r²SCAN gives hexagonal BaPd₅ (space group P6/mmm, no. 191) a plasma energy (a) of 3.8 eV and a plasma energy (c) of 4.9 eV.

PBEsol with spin–orbit coupling gives tetragonal HfSiSe (space group P4/nmm, no. 129) a plasma energy of 2.5 eV, a root mean square Fermi speed of 0.55 ×10⁶ m/s, a coupling weighted logarithmic mean phonon energy of 21 meV, a coupling weighted root mean square phonon energy of 27 meV, a lambda times mean square phonon energy of 110 meV² and a phonon energy below which half of lambda lies of 21 meV.

r²SCAN predicts that Mg2Ni3Ga (space group R-3m) has a plasma energy (a) of 3.2 eV and a plasma energy (c) of 4.9 eV.

r²SCAN gives tetragonal Dy₂Pd₂In (space group P4/mbm, no. 127) a plasma energy of 3.8 eV, a root mean square Fermi speed of 0.50 ×10⁶ m/s, a states of both spins at Fermi level of 0.47 per eV per atom, an electron phonon coupling lambda of 0.39, a transport electron phonon coupling of 0.42 and a phonon energy below which half of the transport coupling lies of 9.8 meV.